r2SCAN meta-GGA run on CaPdY2 in Cmcm finished: E_above_hull = 67 meV atom⁻¹, atomization energy per atom = 4.01 eV atom⁻¹, electronic density of states at the Fermi level N(E_F) = 0.87 per eV per atom, bare Sommerfeld coefficient = 8.20 mJ/(mol K²), ρ = 4.62 g/cc
r2SCAN meta-GGA run on InY5Zn4 in P4/mmm finished: E_above_hull = 9 meV atom⁻¹, atomization energy per atom = 3.33 eV atom⁻¹, electronic density of states at the Fermi level N(E_F) = 0.84 per eV per atom, bare Sommerfeld coefficient = 19.9 mJ/(mol K²), ρ = 5.83 g/cc